DFT results

SOGGA gives IrCu3 (I4/mmm) a conventional cell volume (8 atoms) of 96.29 Å³.
r²SCAN+rVV10 gives Pb2Mo2NO5 (No. 123) a conventional cell volume of 126.0 Å³ and a number of formula units Z of 1.
r²SCAN+U predicts that LaCrO3 (No. 62) has a conventional cell volume (Z = 4) of 236.0 Å³.
r²SCAN+D3(BJ) predicts that Se (No. 154) has a conventional cell volume of 256.4 Å³, a number of atoms in the cell of 9 and a volume per atom of 28.49 Å³.
r²SCAN-L gives Cr8AlIn (P-1) (remark: not the ground state; doubtful) a conventional cell volume of 124.1 Å³ and a number of formula units Z of 1.
DFT-r2SCAN predicts that RhGe (No. 221) has a conventional cell volume of 28.40 Å³ and a number of formula units Z of 1.
r²SCAN+rVV10 gives Sn2Se3S (No. 6) a conventional cell volume of 153.2 Å³, a number of atoms in the cell of 6 and a volume per atom of 25.54 Å³.
DFT-r2SCAN gives WNbO4 (P-421m) a conventional cell volume of 137.9 Å³, a number of formula units Z of 2 and a volume per atom of 11.49 Å³.